Computed values

formula & space group & functional & result \\
\hline
SnPu$_3$K$_3$S$_8$ & R$\bar{3}$m & r2SCAN+rVV10 & Pu-projected spin moment magnitude from a calculation with spin-orbit coupling 4.44 Bohr magnetons; total m$_s$ (with SOC) 14.09 μB per formula unit \\
Ir$_2$VTi & P4/mmm & r2SCAN & V-projected spin moment magnitude from a calculation with spin-orbit coupling 1.35 Bohr magnetons \\
PuRb$_6$I$_8$ & R$\bar{3}$ & r2SCAN+U & Pu-projected spin moment magnitude from a calculation with spin-orbit coupling 5.55 Bohr magnetons; total m$_s$ (with SOC) 5.87 μB per formula unit \\
Ta$_3$MnBa$_4$O$_{12}$ & Im$\bar{3}$m & r2SCAN+U & Mn-projected spin moment magnitude from a calculation with spin-orbit coupling 4.21 Bohr magnetons; total m$_s$ (with SOC) 4.13 μB per formula unit \\
hexagonal NiTlF$_3$ & P6$_3$/mmc & r2SCAN+U & Ni-projected spin moment magnitude from a calculation with spin-orbit coupling 1.74 Bohr magnetons; total m$_s$ (with SOC) 0.67 μB per formula unit \\
KLiPuCl6 & P-31c & r2SCAN+rVV10 & Pu-projected spin moment magnitude from a calculation with spin-orbit coupling 3.66 Bohr magnetons \\
Os$_3$Pu$_2$Si & R$\bar{3}$m & r2SCAN & Pu-projected spin moment magnitude from a calculation with spin-orbit coupling 4.27 Bohr magnetons; Os-projected spin moment magnitude from a calculation with spin-orbit coupling 0.56 Bohr magnetons; total m$_s$ (with SOC) 7.54 μB per formula unit \\
MnTeS & F$\bar{4}$3m & r2SCAN & Mn-projected spin moment magnitude from a calculation with spin-orbit coupling 3.26 Bohr magnetons; Te-projected spin moment magnitude from a calculation with spin-orbit coupling 0.30 Bohr magnetons \\
Ba3Y2Cu2PtO10 & C2/m & r2SCAN & Cu-projected spin moment magnitude from a calculation with spin-orbit coupling 0.62 Bohr magnetons \\
Pu$_3$AgTl$_2$O$_{12}$ & R$\bar{3}$m & r2SCAN+U & Pu-projected spin moment magnitude from a calculation with spin-orbit coupling 1.01 Bohr magnetons; total m$_s$ (with SOC) 0.97 μB per formula unit \\
Li2PbCuF8 & Cmmm & r2SCAN & Cu-projected spin moment magnitude from a calculation with spin-orbit coupling 0.76 Bohr magnetons \\
AuPdV & C2/c & r2SCAN & V-projected spin moment magnitude from a calculation with spin-orbit coupling 1.92 Bohr magnetons \\